{"compound": "Zr3N4 (trizirconium tetranitride)", "space_group": "C2/m, #12", "system": "spin-paired calculation", "method": "DFT-r2SCAN", "formation energy per atom [eV/atom]": -1.60}
{"compound": "Zr3Au2Cd", "space_group": "P4/mmm, #123", "method": "OFR2", "formation energy per atom [eV/atom]": -0.39}
{"compound": "HgZn7In16O32", "space_group": "P-43m", "method": "r2SCANh", "formation energy per atom [eV/atom]": -1.72}
{"compound": "PtPdCu6", "space_group": "P4/mmm, #123", "method": "r2SCAN+rVV10", "formation energy per atom [eV/atom]": -0.13}
{"compound": "C10H12N4OS", "space_group": "P-1, #2", "method": "r2SCAN+rVV10", "formation energy per atom [eV/atom]": -0.07}
{"compound": "Hf3Ti3CuTe2", "space_group": "P-62m, #189", "method": "DFT (LDA)", "remark": "doubtful: it includes the strain energy of another functional's geometry", "formation energy per atom [eV/atom]": -0.35}
{"compound": "Ga3Al6Sb5As4", "space_group": "Imm2, #44", "method": "r2SCAN+rVV10", "formation energy per atom [eV/atom]": -0.36}
{"compound": "NbW2S3Te3", "space_group": "Cm, #8", "method": "r2SCAN+D3(BJ)", "formation energy per atom [eV/atom]": -0.64}
{"compound": "PtIn2Se5", "space_group": "R-3m, #166", "method": "r2SCAN+rVV10", "formation energy per atom [eV/atom]": -0.53}
{"compound": "Ca3NbPd12", "space_group": "P4/mmm, #123", "method": "DFT-r2SCAN", "formation energy per atom [eV/atom]": -0.52}
{"compound": "La3TiAlS7", "space_group": "P63, #173", "method": "r2SCAN+rVV10", "remark": "doubtful: it includes the strain energy of another functional's geometry", "formation energy per atom [eV/atom]": -2.22}
{"compound": "Ta3VC2Si2", "space_group": "Pm, #6", "method": "DFT-PBEsol", "formation energy per atom [eV/atom]": -0.51}
{"compound": "GeAs", "space_group": "I4mm", "method": "PET-OMat-S (machine-learned potential)", "formation energy per atom [eV/atom]": 0.08}
{"compound": "Ta2PdGa3", "space_group": "P63/mmc, #194", "method": "DFT-r2SCAN", "formation energy per atom [eV/atom]": -0.39}
{"compound": "fluornatrocoulsellite (Na3CaMg3AlF14)", "method": "DFT-r2SCAN", "formation energy per atom [eV/atom]": -3.70}
{"compound": "InVF6", "space_group": "Fm-3m, #225", "method": "r2SCAN+U", "formation energy per atom [eV/atom]": -2.98}
{"compound": "CsNaGe2F6", "space_group": "Pm", "method": "DFT-PBEsol", "formation energy per atom [eV/atom]": -2.41}
{"compound": "NiTiSnSe3", "space_group": "P21/m, #11", "method": "r2SCAN+rVV10", "formation energy per atom [eV/atom]": -0.74}
{"compound": "Zr4AgCu", "space_group": "I422, #97", "method": "DFT-r2SCAN", "formation energy per atom [eV/atom]": -0.04}
{"compound": "Hf2In2N", "space_group": "P63/mmc, #194", "method": "DFT-r2SCAN", "formation energy per atom [eV/atom]": -0.90}
{"compound": "Y4Mg3Ni", "space_group": "P4/mmm, #123", "method": "DFT-r2SCAN", "formation energy per atom [eV/atom]": -0.14}
{"compound": "monocalcium silicate-walstromite", "method": "DFT-r2SCAN", "formation energy per atom [eV/atom]": -3.26, "observed": "formation enthalpy = -390.6 kcal/mol (wollastonite, 298 K)"}
{"compound": "ZnAlGeN3", "space_group": "I-42d", "method": "DFT-r2SCAN", "formation energy per atom [eV/atom]": -0.75}
{"compound": "Sr2ZnI6", "space_group": "C2/m", "method": "DFT-r2SCAN", "remark": "doubtful: it includes the strain energy of another functional's geometry", "formation energy per atom [eV/atom]": -1.62}
{"compound": "Ba2BiInSe5", "space_group": "Cmc21", "method": "PBE+D3", "formation energy per atom [eV/atom]": -1.26}
{"compound": "TlCu2SnCl8", "space_group": "P-1, #2", "method": "r2SCAN+rVV10", "formation energy per atom [eV/atom]": -1.02}
{"compound": "Sc2MgInC", "space_group": "P4/mmm, #123", "method": "DFT-r2SCAN", "formation energy per atom [eV/atom]": -0.51}
{"compound": "Ag2CdSnS3Se", "space_group": "Cm", "method": "r2SCAN+rVV10", "formation energy per atom [eV/atom]": -0.46}
{"compound": "NiSnTeO6", "space_group": "P-31c, #163", "method": "r2SCAN+U", "formation energy per atom [eV/atom]": -1.40}
{"compound": "YMg2Au", "space_group": "Cmcm, #63", "method": "DFT-r2SCAN", "formation energy per atom [eV/atom]": -0.55}
{"compound": "MoSnTe4", "space_group": "Cmc21, #36", "method": "mBEEF", "remark": "doubtful: it includes the strain energy of another functional's geometry", "formation energy per atom [eV/atom]": -0.05}
{"compound": "Sr3Tl2Sn", "space_group": "Cmmm, #65", "method": "DFT-r2SCAN", "formation energy per atom [eV/atom]": -0.58}